First-principles data

tetragonal ordered Ta0.75Nb0.25Ru (No. 139), -1.6% axial strain in the [110] direction
functional: vdW-DF3-opt2
density of states within about 0.2 eV of the Fermi level: 0.821 states/eV per atom

monoclinic CoRh6Ga (No. 12)
functional: r2SCAN + SOC
orbital moments (spins along b, Co): 0.083 μB

trigonal Sr3P6O6N8 (No. 147)
functional: r²SCAN
rms displacement along one axis at 298 K (Sr): 0.099 Å
rms displacement along one axis at 298 K (P): 0.062 Å
rms displacement along one axis at 298 K (O): 0.086 Å
rms displacement along one axis at 298 K (N): 0.078 Å

monoclinic Al2B2NAs3 (No. 8)
functional: HSE06
energy of formation: -0.15 eV/atom

monoclinic B6As5Sb (No. 8)
functional: CHGNet 0.3.0 (machine-learned potential)
volume: 14.8 Å³/atom

tetragonal CuAl2AsTe2 (No. 119)
functional: PET-OMat-S (machine-learned potential)
lowest optical phonon at the zone centre (negative if imaginary): 54.36 cm⁻¹

KAlF4 (P21/m), electrons
functional: HSE06 + SOC
Seebeck coefficient at 300 K (doping 1e+18 per cm³): -420 μV/K
Seebeck coefficient at 300 K (doping 1e+19 per cm³): -228 μV/K
Seebeck coefficient at 300 K (doping 1e+20 per cm³): -76 μV/K

triclinic Na2YHgF8 (No. 2)
functional: r²SCAN
electrons per atom (filled shells, Y 4d): 0.9
band centre from the valence band top (filled shells, Y 4d): -2.34 eV
electrons per atom (filled shells, Hg 5d): 9.5
band centre from the valence band top (filled shells, Hg 5d): -4.66 eV
electrons per atom (filled shells, F 2p): 5.6
band centre from the valence band top (filled shells, F 2p): -1.73 eV